First-principles data

We ran r²SCAN on orthorhombic C1 Ge1 Hf3 [Cmcm] and found that its minimum Hf–C interatomic distance is 2.26 Å and its minimum Hf–Ge interatomic distance is 2.75 Å.

When monoclinic As2 O8 Sr1 Ti1 [C2/m] is calculated with r2SCAN shifted to the HSE06 gap, the refractive index n_b at 589 nm is 1.85, the index of refraction at 589 nm for light polarized 27° from the c-axis is 1.87 and the refractive index at 589 nm for light polarized at 31° to a is 1.91.

When tetragonal Ac1 H1 Hg1 Mg1 [P4/nmm] is calculated with r²SCAN, the number of 1s electrons per hydrogen atom in filled states is 1.1 and the band center ε_1s − E_F of occupied H states is -4.38 eV.

When tetragonal Cu4 P2 Sb1 Sr1 [P4/mmm] is calculated with r²SCAN, the number of 3p electrons per phosphorus atom in filled states is 4.4 and the band center ε_3p − E_F of occupied P states is -3.39 eV.

When orthorhombic Eu1 La1 Pt2 [Amm2] is calculated with r²SCAN, the Fermi-level density of states is 0.72 per eV per atom.

We ran r²SCAN on tetragonal Fe4 P2 Ta1 [P4_2/mnm] and found that its site magnetic moment (max.) is 2.21 μB, its saturation magnetization is 1.18 T, its absolute DOS spin polarization at E_F is 37 % and its energy of the lowest non-ferromagnetic order relative to the ferromagnetic state is 76 meV per magnetic atom.

When BaCu2CdF8 [I422] is calculated with r2SCAN+U, the number of 2p electrons per fluorine atom in filled states is 5.8 and the mean energy of the filled fluorine 2p states measured from the valence band edge is -2.10 eV.

When monoclinic Cd1 Fr1 Sb1 Te3 [P2_1/m] is calculated with r2SCAN+rVV10, the E_above_hull is 3 meV/atom, the D_calc is 5.91 g/cm³ and the formation energy per atom including spin-orbit coupling is -0.587 eV/atom.